First-principles data

1. GeLi₂S₄Sr (I4̄2m): PBEsol formation energy per atom -1.29 eV per atom
2. beta-V2O5 (P21/m), C on O's site, site 2e at 0.68 0.25 0.0: r2SCAN+rVV10 with HSE06 band edges zero-phonon line (ZPL) for electron capture at q = +4 2.03 eV, configuration-coordinate crossing-point barrier for electron capture by the +4 charge state 0.14 eV
3. Sr3Te2S (I4/mmm), interstitial Te, in the growth that favours it most: r2SCAN+rVV10 with HSE06 band edges (remark: further charges may be stable) defect formation energy at the valence band maximum (q = 0) 0.36 eV
4. tetragonal Hf₂Si(001) grown on cubic BaSe(100): r2SCAN+rVV10 shortest interatomic distance across the interface 2.78 Å, interface dipole 2.13 eV
5. Co₄MnNi₄ (I4/mmm): r2SCAN compression modulus 199 GPa
6. Cd₅Cl₁₂Pb (C2/m): r2SCAN+rVV10 mean Bader basin volume V_Bader of Pb 23.3 Å3, mean Bader basin volume V_Bader of Cd 16.0 Å3, mean Bader basin volume V_Bader of Cl 29.6 Å3
7. In₂NP (P3m1), +1.5% (0001) biaxial strain, out-of-plane dimension fixed: r2SCAN strain energy 5.481 meV/atom, avg. in-plane stress (+ = tension) 2.760 GPa
8. Cm(OH)₂Br (P2₁/m): r2SCAN shifted to the HSE06 gap long-wavelength limit of the optical refractive index n∞ 1.93, optical permittivity ε_opt 3.71, index of refraction n for 589 nm light 1.96, birefringence Δn at long wavelengths 0.056, optical anisotropy Δn (589 nm) 0.058, Abbe no. 43
9. Ga₂Mn₂Si (P3̄m1): PBEsol minority-spin electron-phonon coupling constant λ 0.50, minority-spin transport electron-phonon coupling constant 0.50
10. CdGaON (Pca21), In on Cd's site: r2SCAN with HSE06 band edges (+/0) thermodynamic transition level above the valence band edge 1.63 eV, (+/0) thermodynamic transition level below the conduction band edge 0.02 eV
11. Cd₂Te₃Zn (Cc): HSE06 theoretical bandgap energy 1.68 eV
12. Hg2As3Br (C2/c): r2SCAN+rVV10 average volume per atom 25.4 Å³/atom
13. monoclinic HfO₂, interstitial arsenic diffusion, triply positive: CCSD(T) embedded in RPA+ (remark: this method missed its lab check) barrier height for migration in the [1 0 1] direction 3.51 eV
14. Ca₃La₂Mg₄ (P3̄m1): r2SCAN local magnetic moment on La 0.12 Bohr magnetons
15. Al₄Mn₅V (P4/mmm): r2SCAN avg. Bader charge (V) 0.59 e, avg. Bader charge (Mn) -0.51 e, avg. Bader charge (Al) 0.49 e
16. CoFe₃ (I4/mmm): r2SCAN formation energy per atom -0.12 eV per atom
17. Rb₂Se₄Sn₂Sr (C2/m), substitutional iodine on the selenium site (7-fold site), 1-in-12 replacement: HSEsol theoretical widest band gap in the vicinity of the Fermi level 0.727 eV, theoretical energy gap between occupied and unoccupied states 0.727 eV, total magnetization of the cell 1 Bohr magnetons, largest local spin magnetic moment μ_spin 0.285 Bohr magnetons
18. hexagonal GaN, phosphorus–nitrogen defect pair (P_N–Nᵢ): HSE06 (remark: P_N–N_i(+3) has rearranged away from the named sites) association energy (isolated defects minus complex) for P_N• + Nᵢ•• ⇌ (P_N-Nᵢ)••• 2.77 eV
19. CeHS (P6₃/mmc): r2SCAN formation energy per atom -1.73 eV per atom
20. AsC₂Sc₄Sn (P6̄m2): r2SCAN n(Sc 3d) per atom summed over filled states 1.7, n(Sn 5s) per atom summed over filled states 1.6, mean energy of the filled tin 5s states measured from the Fermi level -7.04 eV, n(Sn 5p) per atom summed over filled states 2.9, mean energy of the filled tin 5p states measured from the Fermi level -2.31 eV, n(C 2p) per atom summed over filled states 3.5
21. In₀.₉₃₇₅Al₀.₀₆₂₅As₀.₃₁₂₅P₀.₆₈₇₅–ZnTe heterointerface grown on InAs₀.₅P₀.₅(110): HSE06 + spin-orbit coupling valence band lineup (In₀.₉₃₇₅Al₀.₀₆₂₅As₀.₃₁₂₅P₀.₆₈₇₅ measured from ZnTe) -0.279 eV, theoretical energy gap of In₀.₉₃₇₅Al₀.₀₆₂₅As₀.₃₁₂₅P₀.₆₈₇₅ 0.995 eV, theoretical energy gap of ZnTe 2.02 eV
22. La₃Si₂ (Immm): r2SCAN first-neighbor distance r(Si–Si) 2.47 Å, dNN(La–Si) 3.11 Å
23. cubic SrF₂(111)/hexagonal Li₃P(0001) heterostructure: r2SCAN+rVV10 with HSE06 band edges valence band lineup (SrF₂ measured from Li₃P) -5.42 eV, conduction band lineup (SrF₂ measured from Li₃P) 2.37 eV
24. α-quartz O₂Si, nitrogen–sulfur defect pair (N_O–S_O): HSE06 defect magnetic moment μ in the q = +1 state 0 Bohr magnetons, defect magnetic moment μ in the q = 0 state 1 Bohr magnetons, defect magnetic moment μ in the q = -1 state 0 Bohr magnetons